DFT results

Calculations on cubic ordered CdTe₀.₇₅Se₀.₂₅ (P4̄3m) with r2SCAN+rVV10, harmonic yield a softest cell-doubling zone-boundary phonon in r2SCAN (imaginary frequencies given as negative) of 27 1/cm, a maximum Γ-point phonon frequency ω_max (r²SCAN, no non-analytic term correction) of 168 1/cm, a minimum optical phonon frequency at q = 0 (r2SCAN, imaginary given as negative) of 34 1/cm, an avg. phonon freq. (DFT, r2SCAN) of 106 1/cm, a r2SCAN zero-point vibrational energy of 19.7 meV per atom and a r2SCAN ratio of the top to the bottom of the first phonon gap (1 if gapless) of 1.